Simulation summary

r²SCAN+rVV10 predicts that RbPt2Se3 [R-3m] has an energy above hull (E_hull) of 0.0 meV per atom, an atomization energy per atom of 4.26 eV atom⁻¹, a mass per unit volume of 7.52 g/cm3 and a spin-orbit-corrected formation energy per atom of -0.705 eV atom⁻¹. r2SCAN meta-GGA gives ZrFeIrGa [F-43m] an energy above hull (E_hull) of 196 meV per atom, an atomization energy per atom of 5.58 eV atom⁻¹, a mass per unit volume of 11.05 g/cm3 and a spin-orbit-corrected formation energy per atom of -0.496 eV atom⁻¹. r2SCAN meta-GGA predicts that PGO (Pb5Ge3O11) [P-6] has an energy above hull (E_hull) of 1 meV per atom, an atomization energy per atom of 4.56 eV atom⁻¹, a mass per unit volume of 7.32 g/cm3 and a spin-orbit-corrected formation energy per atom of -1.485 eV atom⁻¹. Experiment gives Pb5Ge3O11 (trigonal, P3) a density of 7.39 g/cm³ (single crystal, bulk density). r2SCAN meta-GGA predicts that Ca2AgRh3O8 [R3m] has an energy above hull (E_hull) of 69 meV per atom, an atomization energy per atom of 4.80 eV atom⁻¹ and a mass per unit volume of 5.74 g/cm3. r2SCAN meta-GGA gives PuNbO6 [R-3] an energy above hull (E_hull) of 168 meV per atom, an atomization energy per atom of 5.78 eV atom⁻¹, a mass per unit volume of 6.26 g/cm3 and a spin-orbit-corrected formation energy per atom of -2.526 eV atom⁻¹. r²SCAN+U gives nickel(II) chromite (NiCr2O4) [Ima2] an energy above hull (E_hull) of 22 meV per atom and a mass per unit volume of 5.21 g/cm3. In the lab, NiCr2O4 (spinel, Fd-3m) shows a density of 5.27 g/cm³. r²SCAN+rVV10 gives La10Re2Br15 [P-1] an energy above hull (E_hull) of 25 meV per atom, an atomization energy per atom of 4.71 eV atom⁻¹, a mass per unit volume of 5.13 g/cm3 and a spin-orbit-corrected formation energy per atom of -1.716 eV atom⁻¹. r²SCAN+U predicts that huanghoite-(Ce) (BaCe(CO3)2F) has an energy above hull (E_hull) of 2 meV per atom and a mass per unit volume of 4.87 g/cm3. Experimentally, it has a density of 4.59 g/cm³ (huanghoite). r2SCAN meta-GGA gives CaSc2S4 [Fd-3m] an energy above hull (E_hull) of 75 meV per atom, an atomization energy per atom of 5.34 eV atom⁻¹ and a mass per unit volume of 2.57 g/cm3. r²SCAN+U predicts that NaMgCrCl6 [P-31c] has an energy above hull (E_hull) of 0.0 meV per atom and a mass per unit volume of 2.50 g/cm3. r2SCAN meta-GGA gives Cu2O(SeO4) [C2/m] an energy above hull (E_hull) of 18 meV per atom, an atomization energy per atom of 3.76 eV atom⁻¹ and a mass per unit volume of 4.70 g/cm3. r²SCAN+U predicts that FeIn(BO3)2 [R-3] has an energy above hull (E_hull) of 3 meV per atom and a mass per unit volume of 4.91 g/cm3. r²SCAN+rVV10 gives C11H17N5O5 [C2] an energy above hull (E_hull) of 239 meV per atom, an atomization energy per atom of 4.59 eV atom⁻¹ and a mass per unit volume of 1.56 g/cm3. r2SCAN meta-GGA predicts that K4CdO3 [Cc] has an energy above hull (E_hull) of 39 meV per atom, an atomization energy per atom of 2.86 eV atom⁻¹ and a mass per unit volume of 2.99 g/cm3. r²SCAN+U gives BaEr2CoO5 [Immm] (remark: 4f levels left out) an energy above hull (E_hull) of 17 meV per atom, a mass per unit volume of 8.35 g/cm3 and a total magnetization excluding 4f moments of 0.00 μB per formula unit. r2SCAN meta-GGA gives CuTeF6 [P-1] an energy above hull (E_hull) of 119 meV per atom, an atomization energy per atom of 3.39 eV atom⁻¹, a mass per unit volume of 4.39 g/cm3 and a spin-orbit-corrected formation energy per atom of -1.952 eV atom⁻¹. r²SCAN+U predicts that Ac2CoScO6 [C2/m] has an energy above hull (E_hull) of 0.0 meV per atom, a mass per unit volume of 8.67 g/cm3 and a spin-orbit-corrected formation energy per atom of -3.236 eV atom⁻¹. r²SCAN+U gives Ba2FePdO6 [Fm-3m] an energy above hull (E_hull) of 78 meV per atom and a mass per unit volume of 6.84 g/cm3. r²SCAN+U predicts that MnOF [C2/m] has an energy above hull (E_hull) of 11 meV per atom and a mass per unit volume of 4.46 g/cm3. r2SCAN meta-GGA predicts that Ca2YTaN4 [P2/m] has an energy above hull (E_hull) of 60 meV per atom, an atomization energy per atom of 5.96 eV atom⁻¹, a mass per unit volume of 6.31 g/cm3 and a spin-orbit-corrected formation energy per atom of -1.538 eV atom⁻¹. r²SCAN+rVV10 predicts that RbAgLa2Br8 [P2/m] has an energy above hull (E_hull) of 119 meV per atom, an atomization energy per atom of 3.86 eV atom⁻¹ and a mass per unit volume of 4.23 g/cm3. r²SCAN+rVV10 gives PbSn5Br12 [C2/m] an energy above hull (E_hull) of 50 meV per atom, an atomization energy per atom of 2.94 eV atom⁻¹, a mass per unit volume of 4.78 g/cm3 and a spin-orbit-corrected formation energy per atom of -0.793 eV atom⁻¹. r²SCAN+rVV10 predicts that Cs2PbCdBr6 [Fm-3m] has an energy above hull (E_hull) of 22 meV per atom, an atomization energy per atom of 2.96 eV atom⁻¹, a mass per unit volume of 4.82 g/cm3 and a spin-orbit-corrected formation energy per atom of -1.443 eV atom⁻¹. r²SCAN+rVV10 gives C24H36N2O6 [P-1] an energy above hull (E_hull) of 111 meV per atom, an atomization energy per atom of 4.65 eV atom⁻¹ and a mass per unit volume of 1.36 g/cm3. r2SCAN meta-GGA gives Ca3B2N4 [Pnnm] an energy above hull (E_hull) of 0.0 meV per atom, an atomization energy per atom of 5.56 eV atom⁻¹ and a mass per unit volume of 2.52 g/cm3. When Ca3B2N4 (β, cubic, Im-3m) is measured, the density is 2.511 g/cm³ (calculated from X-ray cell). r²SCAN+rVV10 gives CsTl2F3 [Pmc2_1] an energy above hull (E_hull) of 35 meV per atom, an atomization energy per atom of 3.56 eV atom⁻¹, a mass per unit volume of 7.15 g/cm3 and a spin-orbit-corrected formation energy per atom of -2.147 eV atom⁻¹. r2SCAN meta-GGA gives strontium tin oxide (SrSnO3) [P4/mbm] an energy above hull (E_hull) of 13 meV per atom, an atomization energy per atom of 5.18 eV atom⁻¹, a mass per unit volume of 6.36 g/cm3 and a spin-orbit-corrected formation energy per atom of -2.464 eV atom⁻¹. In the lab, SrSnO3 (perovskite, Pnma) shows a density of 6.434 g/cm³ (from unit-cell volume). r²SCAN+rVV10 predicts that AcIClF [R3m] has an energy above hull (E_hull) of 21 meV per atom, an atomization energy per atom of 5.01 eV atom⁻¹, a mass per unit volume of 5.78 g/cm3 and a spin-orbit-corrected formation energy per atom of -3.129 eV atom⁻¹. r²SCAN+rVV10 gives C10H16CuIN4S2 [C2/c] an energy above hull (E_hull) of 179 meV per atom, an atomization energy per atom of 4.38 eV atom⁻¹, a mass per unit volume of 1.97 g/cm3 and a spin-orbit-corrected formation energy per atom of -0.101 eV atom⁻¹. r²SCAN+rVV10 gives diindium trisulfide (In2S3) [Cc] an energy above hull (E_hull) of 67 meV per atom, an atomization energy per atom of 3.61 eV atom⁻¹ and a mass per unit volume of 4.18 g/cm3. In the lab, In2S3 (I41/amd) shows a cohesive energy of 3.45 eV per atom (heats of formation). In the lab, In2S3 (β, I41/amd) shows a density of 4.63 g/cm³ (300 K). r2SCAN meta-GGA gives AgTaO2F2 [P2_1/m] an energy above hull (E_hull) of 19 meV per atom, an atomization energy per atom of 5.61 eV atom⁻¹, a mass per unit volume of 6.90 g/cm3 and a spin-orbit-corrected formation energy per atom of -2.557 eV atom⁻¹. r²SCAN+rVV10 gives K2ZrS3 [Cmcm] an energy above hull (E_hull) of 24 meV per atom, an atomization energy per atom of 4.56 eV atom⁻¹ and a mass per unit volume of 2.59 g/cm3.